DFT results

According to MACE-MPA-0 (machine-learned potential), Co2Pd3Mn4 (space group C2/m, No. 12) has a unit cell volume (18 atoms) of 249.2 Å³. According to PET-OMAD-S (machine-learned potential), ZrTiMo4N6 (space group P-3m1, No. 164) has a cell volume V of 120.7 Å³ and a number of formula units Z of 1.